DFT results

- rhombohedral Mn2TaMoO6 [R3]: r2SCAN+U net moment 0.00 μB per formula unit
- monoclinic Ag3AuV2O6 [Pc]: r²SCAN (remark: another spin order may be lower) net magnetic moment per formula unit 2.00 μB
- FeTa2S6 [C2/m]: SCAN+rVV10 (remark: other calculations of this phase find no net moment) total spin moment 2.29 μB per formula unit
- orthorhombic CsLaHgS3 [Cmcm]: r2SCAN+rVV10 net magnetic moment 0.00 μB per formula unit
- orthorhombic CaTi4N6 [Cmcm]: r²SCAN net magnetic moment 0.00 μB/formula unit
- tetragonal Sr2FeO2Br2 [I4/mmm]: PBE+D3(BJ) (remark: another spin order may be lower) total magnetic moment per formula unit 3.57 μB
- orthorhombic ZrFe3Co2 [Imm2]: r²SCAN magnetic moment per formula unit 10.59 μB
- L12 Pd3Fe: r²SCAN net moment 4.41 μB per formula unit